{"formula": "Hg2GdCa", "sg": "Fm-3m", "xc": "r2SCAN", "magnetic moment [μB per formula unit]": 0.00}
{"formula": "WO6S", "sg": "P2_1/c", "xc": "HSE06+D3", "magnetic moment [μB per formula unit]": 0.00}